[r2SCAN] tetragonal Mg₃Pd₂Cu [P4/mmm, #123]: energy above the convex hull = 25 meV atom⁻¹, cohesive energy (E_coh) = 3.37 eV atom⁻¹, density of states at the Fermi level = 0.34 per eV per atom, band-structure Sommerfeld coefficient γ_band = 4.86 mJ/(mol K²), D_calc = 6.22 g/cm³
[r2SCAN] orthorhombic YRhGe₂ [Immm, #71]: energy above the convex hull = 0.0 meV atom⁻¹, cohesive energy (E_coh) = 5.23 eV atom⁻¹, density of states at the Fermi level = 0.25 per eV per atom, band-structure Sommerfeld coefficient γ_band = 2.36 mJ/(mol K²), D_calc = 7.44 g/cm³
[r2SCAN] cubic SrAu₄Sn [F4̄3m, #216]: energy above the convex hull = 92 meV atom⁻¹, cohesive energy (E_coh) = 3.53 eV atom⁻¹, density of states at the Fermi level = 0.20 per eV per atom, band-structure Sommerfeld coefficient γ_band = 2.88 mJ/(mol K²), D_calc = 12.81 g/cm³, ΔEf with SOC = -0.401 eV atom⁻¹
[r2SCAN] trigonal Rh₂Cu [P3̄m1, #164]: energy above the convex hull = 48 meV atom⁻¹, cohesive energy (E_coh) = 4.88 eV atom⁻¹, density of states at the Fermi level = 1.00 per eV per atom, band-structure Sommerfeld coefficient γ_band = 7.05 mJ/(mol K²), D_calc = 11.35 g/cm³
[r2SCAN] Ba3MgPt2O9 [P63/mmc]: energy above the convex hull = 0.0 meV atom⁻¹, cohesive energy (E_coh) = 4.97 eV atom⁻¹, density of states at the Fermi level = 0.40 per eV per atom, band-structure Sommerfeld coefficient γ_band = 14.2 mJ/(mol K²), D_calc = 7.76 g/cm³, ΔEf with SOC = -2.012 eV atom⁻¹
[r2SCAN] orthorhombic Y₃Cu [Cmcm, #63]: energy above the convex hull = 32 meV atom⁻¹, cohesive energy (E_coh) = 4.15 eV atom⁻¹, density of states at the Fermi level = 0.82 per eV per atom, band-structure Sommerfeld coefficient γ_band = 7.68 mJ/(mol K²), D_calc = 4.95 g/cm³
[r2SCAN] orthorhombic Y₂Ni₅P₃ [Cmc2₁, #36]: energy above the convex hull = 77 meV atom⁻¹, cohesive energy (E_coh) = 5.10 eV atom⁻¹, density of states at the Fermi level = 0.48 per eV per atom, band-structure Sommerfeld coefficient γ_band = 11.4 mJ/(mol K²), D_calc = 6.49 g/cm³
[r2SCAN] Hf4Ga2CN [P-3m1]: energy above the convex hull = 56 meV atom⁻¹, cohesive energy (E_coh) = 6.47 eV atom⁻¹, density of states at the Fermi level = 0.33 per eV per atom, band-structure Sommerfeld coefficient γ_band = 6.24 mJ/(mol K²), D_calc = 11.56 g/cm³, ΔEf with SOC = -1.031 eV atom⁻¹